## CuOCl (space group Pna21)
DFT (LDA) results
conventional cell volume (48 atoms): 766.3 Å³
volume per atom: 15.96 Å³

## BiZnCoO5 (space group No. 14)
r2SCAN+U results
conventional cell volume: 436.2 Å³
number of atoms in the cell: 32